Computed values

1. A15 GeV3: r2SCAN+D3 cell volume 104.2 Å³, number of formula units Z 2, volume per atom 13.03 Å³
2. In2CS [R3m]: GGA-PBEsol cell volume (hexagonal axes, 12 atoms) 246.3 Å³
3. BaSnTe2 [P4/mmm, no. 123]: r²SCAN cell volume (Z = 1) 155.3 Å³
4. CaMnN2 [Fdd2, no. 43]: r²SCAN cell volume (32 atoms) 400.6 Å³, volume per atom 12.52 Å³
5. SiTa2Ti [Cmcm, no. 63]: r²SCAN cell volume 269.3 Å³, number of atoms in the cell 16
6. CuCr2O6 [P42/mnm]: r2SCAN+U+rVV10 cell volume (18 atoms) 169.0 Å³
7. AuLa2Si [Pmmm, no. 47]: PBEsol+D3 cell volume 97.37 Å³, number of formula units Z 1
8. LaNi [Cmcm]: optB86b-vdW cell volume (8 atoms) 177.6 Å³, volume per atom 22.20 Å³
9. CFNa3O3 [R-3c, no. 167]: r2SCAN+rVV10 cell volume (hexagonal axes, Z = 6) 521.3 Å³, volume per atom 10.86 Å³
10. AsBeRb [P-6m2, no. 187]: r²SCAN cell volume 73.31 Å³, number of formula units Z 1
11. SmNi2Sb2 [P4/nmm]: r²SCAN cell volume 194.9 Å³, number of atoms in the cell 10
12. Ni2Si [Pnma]: GGA-PBE cell volume (12 atoms) 132.5 Å³
13. CNRuTi [Cm, no. 8]: GGA-PBEsol cell volume (Z = 6) 231.6 Å³
14. Mo3NbSe7Te [P3m1, no. 156]: rev-vdW-DF2 cell volume (12 atoms) 256.4 Å³
15. Nb8Si [P-62m]: r²SCAN cell volume (9 atoms) 159.4 Å³
16. KAsF6 [R-3]: r²SCAN cell volume (hexagonal axes) 361.2 Å³, number of formula units Z 3, volume per atom 15.05 Å³